{"formula": "KTbP2O7·2H2O", "sg": "P21/c, monoclinic", "xc": "r2SCAN", "ΔE(VB1–VB2) [eV]": 0.00}